{"compound": "Sn2GePb9", "space_group": "P3m1", "method": "r²SCAN", "unit cell volume [Å³]": 468.3, "number of atoms in the cell": 12}
{"compound": "In2GaAsP2", "space_group": "Cc", "method": "PET-OMAD-S (machine-learned potential)", "unit cell volume [Å³]": 584.6, "number of atoms in the cell": 24, "volume per atom [Å³]": 24.36}
{"compound": "Hf5Y3N8", "space_group": "R-3m", "method": "r²SCAN", "volume of the conventional unit cell (hexagonal axes) [Å³]": 601.0, "number of formula units Z": 3, "volume per atom [Å³]": 12.52}
{"compound": "InCe2", "space_group": "P6_3/mmc", "method": "GGA-PBEsol", "cell volume V [Å³]": 163.9, "number of atoms in the cell": 6, "volume per atom [Å³]": 27.32}